With r2SCAN, we obtain for cubic CuMoZr2 (space group Fm-3m, cubic) a compression modulus of 143 GPa.
With HSE06, we obtain for TlGa2I3 (space group I4/mmm) a computed energy gap of 2.12 eV.
With r2SCAN, we obtain for monoclinic Sn2PdLaCa (space group C2/m, monoclinic) a Fermi-level density of states g(EF) in the presence of SOC of 0.43 per eV per atom.
Calculations on ilmenite LN (+3% shear, axes [1-100] and [11-20]) with PBEsol yield an elastic strain energy of 1.711 meV/atom and a shear component of the stress tensor of 1.649 GPa.
With r2SCAN, we obtain for rhombohedral Au4MgCa2Sr (space group R-3m, rhombohedral) an EFG Vzz (Sr) of -1.45 ×10²¹ V/m², a (Vxx − Vyy)/Vzz at the Sr site of 0.00, a Sr quadrupolar coupling constant CQ (absolute value) of 10.7 MHz, a frequency of the uppermost Sr NQR line of 1.78 MHz, an EFG Vzz (Ca) of 2.44 ×10²¹ V/m² and a (Vxx − Vyy)/Vzz at the Ca site of 0.00.
Calculations on hexagonal ZnIr2Mg3Y3 (space group P-62m, hexagonal) with r2SCAN yield an average QTAIM atomic volume of Y of 16.4 Å³, an average QTAIM atomic volume of Mg of 7.5 Å³, an average QTAIM atomic volume of Ir of 38.9 Å³ and an average QTAIM atomic volume of Zn of 39.2 Å³.
Calculations on monoclinic IrGaCa2O6 (space group C2/m, monoclinic) with r2SCAN shifted to the HSE06 gap yield a computed E_onset − Eg of 0.12 eV, an optical absorption edge at 10 μm⁻¹ (direct transitions only) of 1.52 eV, a coefficient of direct absorption for 589 nm light of 22 per μm and an ideal solar conversion efficiency of a 0.5 micron thick PV cell without phonon-assisted absorption of 27.7 %.
With HSE06, we obtain for Rb2CdF2I2 (space group I4/mmm) (-0.5% biaxial strain in the (001) plane) a computed smallest valence-to-conduction band gap at the same k-point of 3.696 eV.